| compound | symmetry | system | method | result |
|---|---|---|---|---|
| La₂GeO₇C | P1̄, No. 2 | at 600 K | r2SCAN meta-GGA | cubic-to-harmonic force ratio in percent at classical thermal displacements 19; four-phonon scattering as a percentage of all scattering of heat-carrying phonons 23; percentage contribution of tunneling to thermal conductivity 38 |
| ZrCu₂TeSeS | C2/m, No. 12 | at 300 K | r2SCAN meta-GGA | cubic-to-harmonic force ratio in percent at classical thermal displacements 21; four-phonon scattering as a percentage of all scattering of heat-carrying phonons 7; percentage contribution of tunneling to thermal conductivity 4 |
| double perovskite HoSr₂SbO₆ | - | at 600 K | r2SCAN meta-GGA | cubic-to-harmonic force ratio in percent at classical thermal displacements 20; four-phonon scattering as a percentage of all scattering of heat-carrying phonons 16; percentage contribution of tunneling to thermal conductivity 28 |
| MgPSe₂S | C2/m, No. 12 | at 600 K | r²SCAN+rVV10 | cubic-to-harmonic force ratio in percent at classical thermal displacements 23; four-phonon scattering as a percentage of all scattering of heat-carrying phonons 12; percentage contribution of tunneling to thermal conductivity 6 |
| Lu2MnSe4 | Fd-3m | at 300 K | r²SCAN+rVV10 | cubic-to-harmonic force ratio in percent at classical thermal displacements 20; four-phonon scattering as a percentage of all scattering of heat-carrying phonons 10; percentage contribution of tunneling to thermal conductivity 4 |
| MgFeF4 | Cmmm | at 300 K | r²SCAN+U | cubic-to-harmonic force ratio in percent at classical thermal displacements 21; four-phonon scattering as a percentage of all scattering of heat-carrying phonons 13; percentage contribution of tunneling to thermal conductivity 4 |
| TiNaKO₃ | C2/c, No. 15 | at 300 K | r2SCAN meta-GGA | cubic-to-harmonic force ratio in percent at classical thermal displacements 17; four-phonon scattering as a percentage of all scattering of heat-carrying phonons 15; percentage contribution of tunneling to thermal conductivity 10 |
| Sr2FeRhO6 | R-3 | at 300 K | r²SCAN+U | cubic-to-harmonic force ratio in percent at classical thermal displacements 16; four-phonon scattering as a percentage of all scattering of heat-carrying phonons 18; percentage contribution of tunneling to thermal conductivity 18 |
| CrSrF₄ | I4/mcm, No. 140 | at 300 K | r²SCAN+U | cubic-to-harmonic force ratio in percent at classical thermal displacements 21; four-phonon scattering as a percentage of all scattering of heat-carrying phonons 16; percentage contribution of tunneling to thermal conductivity 8 |
| SnSrOTe | Pnma, No. 62 | at 300 K | r²SCAN+rVV10 | cubic-to-harmonic force ratio in percent at classical thermal displacements 20; four-phonon scattering as a percentage of all scattering of heat-carrying phonons 13; percentage contribution of tunneling to thermal conductivity 12 |
| V4Co5As5 | I-4 | at 300 K | r2SCAN meta-GGA | cubic-to-harmonic force ratio in percent at classical thermal displacements 13; four-phonon scattering as a percentage of all scattering of heat-carrying phonons 2; percentage contribution of tunneling to thermal conductivity 1 |
| ullmannite-type IrSbSe | P2₁3, No. 198 | at 300 K | r2SCAN meta-GGA | cubic-to-harmonic force ratio in percent at classical thermal displacements 12; four-phonon scattering as a percentage of all scattering of heat-carrying phonons 2; percentage contribution of tunneling to thermal conductivity 0.00 |
| Ca₂H₃Br | P3̄m1, No. 164 | at 300 K | r2SCAN meta-GGA | cubic-to-harmonic force ratio in percent at classical thermal displacements 18 |
| BaFe₂Se₄O₁₂ | P2/c, No. 13 | at 600 K | r²SCAN+U | cubic-to-harmonic force ratio in percent at classical thermal displacements 23; four-phonon scattering as a percentage of all scattering of heat-carrying phonons 36; percentage contribution of tunneling to thermal conductivity 58 |
| Mn₂Ba₂As₂O | C2/m, No. 12 | at 600 K | r2SCAN meta-GGA | cubic-to-harmonic force ratio in percent at classical thermal displacements 28; four-phonon scattering as a percentage of all scattering of heat-carrying phonons 20; percentage contribution of tunneling to thermal conductivity 9 |
| AgYSrTe₂S | Cmcm, No. 63 | at 300 K | r²SCAN+rVV10 | cubic-to-harmonic force ratio in percent at classical thermal displacements 21; four-phonon scattering as a percentage of all scattering of heat-carrying phonons 8; percentage contribution of tunneling to thermal conductivity 7 |
| Th3P4-type zirconium(IV) nitride | - | at 600 K | r2SCAN meta-GGA | cubic-to-harmonic force ratio in percent at classical thermal displacements 14; four-phonon scattering as a percentage of all scattering of heat-carrying phonons 8 |
| SnBaOTe | Pnma, No. 62 | at 600 K | r²SCAN+rVV10 | cubic-to-harmonic force ratio in percent at classical thermal displacements 29; four-phonon scattering as a percentage of all scattering of heat-carrying phonons 21; percentage contribution of tunneling to thermal conductivity 33 |
| niobium trisulfide-I | P1̄, No. 2 | at 600 K | r²SCAN+rVV10 | cubic-to-harmonic force ratio in percent at classical thermal displacements 21; four-phonon scattering as a percentage of all scattering of heat-carrying phonons 15; percentage contribution of tunneling to thermal conductivity 4 |
| Ga₂NiSe₄ | P3̄m1, No. 164 | at 300 K | r²SCAN+rVV10 | cubic-to-harmonic force ratio in percent at classical thermal displacements 18; four-phonon scattering as a percentage of all scattering of heat-carrying phonons 5; percentage contribution of tunneling to thermal conductivity 1 |
| La₂SrSe₄ | Fd3̄m, No. 227 | at 300 K | r²SCAN+rVV10 | cubic-to-harmonic force ratio in percent at classical thermal displacements 21; four-phonon scattering as a percentage of all scattering of heat-carrying phonons 10; percentage contribution of tunneling to thermal conductivity 10 |
| BaGeOF₄ | Pbcm, No. 57 | at 300 K | r2SCAN meta-GGA | cubic-to-harmonic force ratio in percent at classical thermal displacements 16; four-phonon scattering as a percentage of all scattering of heat-carrying phonons 9; percentage contribution of tunneling to thermal conductivity 12 |
| BaNa₄Cl₆ | Cmcm, No. 63 | at 300 K | r²SCAN+rVV10 | cubic-to-harmonic force ratio in percent at classical thermal displacements 27; four-phonon scattering as a percentage of all scattering of heat-carrying phonons 18; percentage contribution of tunneling to thermal conductivity 29 |
| Al₂CaAs₂O₇ | R32, No. 155 | at 600 K | r2SCAN meta-GGA | cubic-to-harmonic force ratio in percent at classical thermal displacements 21; four-phonon scattering as a percentage of all scattering of heat-carrying phonons 16; percentage contribution of tunneling to thermal conductivity 16 |